DFT-r2SCAN run on GaAlAsSb [Pmc21] finished: volume of the unit cell = 207.2 Å³, number of formula units Z = 2, volume per atom = 25.90 Å³